Within r²SCAN, monoclinic Sn₅S₆ (C2/m) is found to have a unit cell volume (Z = 2) of 546.7 Å³.
Within HSE, cubic SnCoMnTi (F-43m) is found to have a cell volume V of 216.0 Å³ and a number of formula units Z of 4.
Within HISS, cubic AlFe (Pm-3m) (remark: doubtful: this method may have relaxed the cell to another structure than the given one) is found to have a volume of the unit cell of 26.70 Å³ and a number of formula units Z of 1.
Within GGA-PBEsol, monoclinic Zn₂Mg₂Se₃Te (C2) is found to have a cell volume of 410.9 Å³, a number of formula units Z of 2 and a volume per atom of 25.68 Å³.
Within r²SCAN+rVV10, rhombohedral Sn₃Ag₃Se₈ (R-3m) is found to have a unit-cell volume (hexagonal axes) of 1065 Å³ and a number of atoms in the cell of 42.
Within LAK, trigonal Nb₂TaCN₂ (P3m1) is found to have a cell volume of 67.98 Å³ and a number of atoms in the cell of 6.
(C3H3N3)2(I2) (P-1) was studied in r²SCAN, where its cell volume V equals 318.4 Å³ and its number of atoms in the cell equals 20.
Within PET-OMat-S (machine-learned potential), trigonal Ni₉PtFeMn (P3m1) is found to have a unit cell volume (Z = 1) of 138.1 Å³.